First-principles data

We ran r²SCAN on La12Ni6In [Im-3] and found that its electrons outside the atoms per formula unit is 0.51.

We ran r²SCAN on the Sr-Al-Bi compound Sr$_5$Al$_2$Bi [#140] and found that its electrons outside the atoms per formula unit is 0.11.

We ran r²SCAN on strontium manganese nitride (Sr$_3$MnN$_3$) [#176] and found that its electrons outside the atoms per formula unit is 0.11.

When the Sc-Zr compound Sc$_8$Zr [#42] is calculated with r²SCAN, the electrons outside the atoms per formula unit is 0.29.

When the Ba-Cu-Al compound Ba$_6$Cu$_2$Al [#71] is calculated with r²SCAN, the electrons outside the atoms per formula unit is 0.30.

When Sc7Zr5 [Cm] is calculated with r²SCAN, the electrons outside the atoms per formula unit is 0.28.

When the Y-Hf compound YHf$_5$ [#189] is calculated with r²SCAN, the electrons outside the atoms per formula unit is 0.06.

We ran r²SCAN on Ca2Mg6Sn3 [P-62m] and found that its electrons outside the atoms per formula unit is 1.25.

When the La-Fe-Ga compound La$_{12}$Fe$_6$Ga [#204] is calculated with r²SCAN, the electrons outside the atoms per formula unit is 0.34.

When La12Ni6Zn [Im-3] is calculated with r²SCAN, the electrons outside the atoms per formula unit is 0.48.

When magnesium gallium antimonide (Mg$_{14}$GaSb) [#187] is calculated with r²SCAN, the electrons outside the atoms per formula unit is 7.83.

When calcium magnesium phosphide (CaMgP) [#139] is calculated with r²SCAN, the electrons outside the atoms per formula unit is 0.53.